Calculated properties

When Mg1 Nd2 O6 Sn1 (P21/c) (at T = 300 K) is calculated with r²SCAN, the κ_L is 5.1 W/(m K), the lattice contribution to thermal conductivity in the isotopically pure limit is 5.1 W/(m K), the phonon thermal conductivity κ_ph in grains of size 100 nm is 3.1 W/(m K), the lattice thermal diffusivity is 2.0 mm²/s, the isochoric heat capacity Cv is 2.60 MJ/(m³ K) and the anharmonic phonon linewidth as a percentage of phonon frequency (weighted by heat capacity) is 2.3.
We ran r²SCAN on wolframite-type GaTaO4 (at T = 600 K) and found that its κ_L is 4.7 W/(m K), its lattice contribution to thermal conductivity in the isotopically pure limit is 4.7 W/(m K), its phonon thermal conductivity κ_ph in grains of size 100 nm is 3.8 W/(m K), its lattice thermal diffusivity is 1.3 mm²/s, its isochoric heat capacity Cv is 3.58 MJ/(m³ K) and its anharmonic phonon linewidth as a percentage of phonon frequency (weighted by heat capacity) is 4.3.
When S2 Se3 Sr6 Te1 (C2/m) (at T = 300 K) is calculated with r2SCAN+rVV10, the lattice contribution to the thermal conductivity parallel to a is 4.7 W/(m K), the κ_lat (b axis) is 5.5 W/(m K) and the κ_L,c is 4.7 W/(m K).
We ran r²SCAN on K1 Na1 Nb1 Nd1 O5 (P4/nmm) (at T = 300 K) and found that its lattice contribution to the thermal conductivity parallel to a is 3.2 W/(m K), its κ_lat (b axis) is 3.2 W/(m K) and its κ_L,c is 2.1 W/(m K).
When Cu1 O4 Se1 (Pnma) (at T = 300 K) is calculated with r²SCAN, the κ_L is 2.6 W/(m K), the lattice contribution to thermal conductivity in the isotopically pure limit is 2.6 W/(m K), the phonon thermal conductivity κ_ph in grains of size 100 nm is 2.1 W/(m K), the lattice thermal diffusivity is 1.0 mm²/s, the isochoric heat capacity Cv is 2.47 MJ/(m³ K) and the anharmonic phonon linewidth as a percentage of phonon frequency (weighted by heat capacity) is 3.1.
When B-Nb2O5 (C2/c) (at T = 300 K) is calculated with r²SCAN, the κ_L is 7.0 W/(m K), the lattice contribution to thermal conductivity in the isotopically pure limit is 7.0 W/(m K), the phonon thermal conductivity κ_ph in grains of size 100 nm is 5.0 W/(m K), the lattice thermal diffusivity is 2.7 mm²/s, the isochoric heat capacity Cv is 2.56 MJ/(m³ K) and the anharmonic phonon linewidth as a percentage of phonon frequency (weighted by heat capacity) is 2.1. Measurements on Nb2O5 (amorphous) find a thermal conductivity of 1 W/(m K) (film, 298 K, before heating, picosecond thermoreflectance).
When ordered SrTe0.8Se0.2 (I4/mmm) (at T = 600 K) is calculated with r2SCAN+rVV10, the κ_L is 2.9 W/(m K), the lattice contribution to thermal conductivity in the isotopically pure limit is 3.0 W/(m K), the phonon thermal conductivity κ_ph in grains of size 100 nm is 2.3 W/(m K), the lattice thermal diffusivity is 2.6 mm²/s, the isochoric heat capacity Cv is 1.15 MJ/(m³ K) and the anharmonic phonon linewidth as a percentage of phonon frequency (weighted by heat capacity) is 3.2.
When As1 P4 Y1 (P21/m) (at T = 300 K) is calculated with r²SCAN, the κ_L is 8.1 W/(m K), the lattice contribution to thermal conductivity in the isotopically pure limit is 8.1 W/(m K), the phonon thermal conductivity κ_ph in grains of size 100 nm is 4.5 W/(m K), the lattice thermal diffusivity is 4.8 mm²/s, the isochoric heat capacity Cv is 1.70 MJ/(m³ K) and the anharmonic phonon linewidth as a percentage of phonon frequency (weighted by heat capacity) is 0.81.